crystal & space group & method & volume of the conventional unit cell (6 atoms) [Å³] & volume per atom [Å³] \\
\hline
ZrPbS & P4/nmm, no. 129 & PET-OMAD-S (machine-learned potential) & 128.3 & 21.38 \\